{"formula": "Ga4PAsSb2", "sg": "No. 156", "xc": "r2SCAN", "unit cell volume (8 atoms) [Å³]": 201.0}
{"formula": "vanadium monoxide (VO)", "sg": "No. 59", "xc": "r2SCAN+rVV10", "cell volume V (4 atoms) [Å³]": 38.48}
{"formula": "wurtzstannite copper zinc silicon selenide", "xc": "r2SCAN+rVV10", "unit-cell volume (16 atoms) [Å³]": 333.4, "volume per atom [Å³]": 20.84}
{"formula": "In2AlN2Sb", "sg": "No. 156", "xc": "SCAN+rVV10", "unit cell volume (6 atoms) [Å³]": 110.0, "volume per atom [Å³]": 18.34}
{"formula": "δ-AuSn", "sg": "P63/mmc", "xc": "MS0", "unit cell volume (Z = 2) [Å³]": 88.55}
{"formula": "Na2LiSbS4", "sg": "No. 121", "xc": "r2SCAN", "unit cell volume [Å³]": 348.8, "number of formula units Z": 2, "volume per atom [Å³]": 21.80}
{"formula": "Pb2Sn2SeTe2S", "sg": "No. 6", "xc": "PBEsol", "unit-cell volume (16 atoms) [Å³]": 469.5}
{"formula": "PrCo2B2", "sg": "No. 139", "xc": "r2SCAN", "volume of the unit cell (10 atoms) [Å³]": 128.4, "volume per atom [Å³]": 12.84}